La2C2Te (C2/c) by r2SCAN -> shear modulus μ 28 GPa, tensile modulus 74 GPa
orthorhombic YOF (No. 70) by r2SCAN -> shear modulus μ 59.0 GPa, tensile modulus 154 GPa, Poisson ratio (ν) 0.31, density 4.77 g/cc, K 133 GPa, universal anisotropy factor AU 0.35 [measured: YOF (rhombohedral, R-3m): density 5.23 g/cm³ (powder, X-ray density, X-ray diffraction)]
monoclinic La3Ge3Br2 (No. 12) by r²SCAN+rVV10 -> shear modulus μ 34.2 GPa, tensile modulus 86.5 GPa, Poisson ratio (ν) 0.26, density 6.05 g/cc, K 60.8 GPa, universal anisotropy factor AU 0.30
orthorhombic AgK2As (No. 63) by r²SCAN+rVV10 -> shear modulus μ 13.0 GPa, tensile modulus 33.3 GPa, Poisson ratio (ν) 0.28, density 3.74 g/cc, K 25.0 GPa, universal anisotropy factor AU 1.3
rhombohedral InAgF6 (No. 148) by r2SCAN -> shear modulus μ 22.2 GPa, tensile modulus 54.0 GPa, Poisson ratio (ν) 0.22, density 5.03 g/cc, K 28.4 GPa, universal anisotropy factor AU 3.8
orthorhombic Zn5Mn (No. 65) by r2SCAN -> shear modulus μ 44.5 GPa, tensile modulus 115 GPa, Poisson ratio (ν) 0.29, density 7.57 g/cc, K 92.4 GPa, universal anisotropy factor AU 0.15
tetragonal CuNiSc2 (No. 123) by r2SCAN -> shear modulus μ 44.6 GPa, tensile modulus 117 GPa, Poisson ratio (ν) 0.32, density 5.42 g/cc, K 106 GPa, universal anisotropy factor AU 0.05
Mg2In5 (P4/mbm) by r2SCAN -> shear modulus μ 15.4 GPa, tensile modulus 41.5 GPa, Poisson ratio (ν) 0.35, density 6.05 g/cc, K 44.6 GPa, universal anisotropy factor AU 0.91
rhombohedral Pd6Ba2BAs (No. 166) by r2SCAN -> shear modulus μ 25.4 GPa, tensile modulus 69.9 GPa, Poisson ratio (ν) 0.38, density 8.49 g/cc, K 95.5 GPa, universal anisotropy factor AU 0.37
VMnGa5 (Cmmm) by r2SCAN -> shear modulus μ 70 GPa, tensile modulus 172 GPa
monoclinic Al4Y2Sr6O15 (No. 5) by r2SCAN -> shear modulus μ 58.9 GPa, tensile modulus 148 GPa, Poisson ratio (ν) 0.26, density 4.50 g/cc, K 102 GPa, universal anisotropy factor AU 0.11
tetragonal Zn6BaSi2 (No. 123) by r2SCAN -> shear modulus μ 37.6 GPa, tensile modulus 93.0 GPa, Poisson ratio (ν) 0.24, density 6.01 g/cc, K 54.7 GPa, universal anisotropy factor AU 1.8
CoRu3 (Pmmn) by r2SCAN -> shear modulus μ 152 GPa, tensile modulus 388 GPa, Poisson ratio (ν) 0.28, density 11.7 g/cc, K 291 GPa, universal anisotropy factor AU 0.11
rhombohedral SnHfO3 (No. 148) by r²SCAN+rVV10 -> shear modulus μ 25.5 GPa, tensile modulus 63.4 GPa, Poisson ratio (ν) 0.24, density 6.74 g/cc, K 23.5 GPa, universal anisotropy factor AU 7.3
ZrAuAl (P63mc) by r2SCAN -> shear modulus μ 73.2 GPa, tensile modulus 184 GPa, Poisson ratio (ν) 0.26, density 9.30 g/cc, K 124 GPa, universal anisotropy factor AU 0.13
SrLaC4 (C2/m) by r2SCAN -> shear modulus μ 34 GPa, tensile modulus 88 GPa
monoclinic AlLi4KO4 (No. 14) by r2SCAN -> shear modulus μ 42.4 GPa, tensile modulus 105 GPa, Poisson ratio (ν) 0.24, density 2.40 g/cc, K 65.5 GPa, universal anisotropy factor AU 0.76
orthorhombic Ir2YB2 (No. 70) by r2SCAN -> shear modulus μ 50 GPa, tensile modulus 140 GPa
orthorhombic MnY3C3 (No. 63) by r2SCAN -> shear modulus μ 66 GPa
quadruple perovskite Fe4Cu3LuO12 by r²SCAN+U -> shear modulus μ 100 GPa, tensile modulus 260 GPa, Poisson ratio (ν) 0.30, density 6.53 g/cc, K 213 GPa, universal anisotropy factor AU 0.00
cubic Laves phase Ni2Zr by r2SCAN -> shear modulus μ 81.4 GPa, tensile modulus 212 GPa, Poisson ratio (ν) 0.30, density 8.39 g/cc, K 181 GPa, universal anisotropy factor AU 0.02
rhombohedral GaAg6MgBa2 (No. 166) by r2SCAN -> shear modulus μ 14.0 GPa, tensile modulus 38.2 GPa, Poisson ratio (ν) 0.37, density 6.51 g/cc, K 46.6 GPa, universal anisotropy factor AU 1.6
cubic GaLa3 (No. 221) by r2SCAN -> shear modulus μ 16.8 GPa, tensile modulus 44.4 GPa, Poisson ratio (ν) 0.32, density 6.73 g/cc, K 41.2 GPa, universal anisotropy factor AU 0.48
tetragonal FeMo8Ta (No. 83) by r2SCAN -> shear modulus μ 114 GPa, tensile modulus 296 GPa
SrYAlTiO6 (P21) by r2SCAN -> shear modulus μ 114 GPa, tensile modulus 285 GPa
orthorhombic Ca2BN2H (No. 62) by r2SCAN -> shear modulus μ 27 GPa, tensile modulus 71 GPa
triclinic C14H12O5S (No. 2) by r²SCAN+rVV10 -> shear modulus μ 4.0 GPa, tensile modulus 10.7 GPa, Poisson ratio (ν) 0.34, density 1.54 g/cc, K 10.7 GPa, universal anisotropy factor AU 4.9
orthorhombic SnCo2Er2 (No. 65) by r2SCAN -> shear modulus μ 44 GPa, tensile modulus 113 GPa
CsKAu2 (Pmmn) by r²SCAN+rVV10 -> shear modulus μ 8 GPa, tensile modulus 22 GPa
RuGa2Al6 (P-62m) by r2SCAN -> shear modulus μ 55.4 GPa, tensile modulus 140 GPa, Poisson ratio (ν) 0.27, density 4.70 g/cc, K 97.5 GPa, universal anisotropy factor AU 0.18
orthorhombic NiYSi (No. 62) by r2SCAN -> shear modulus μ 66 GPa, tensile modulus 167 GPa
tetragonal Zn3AgPd2 (No. 123) by r2SCAN -> shear modulus μ 33.8 GPa, tensile modulus 93.5 GPa, Poisson ratio (ν) 0.38, density 9.88 g/cc, K 134 GPa, universal anisotropy factor AU 7.2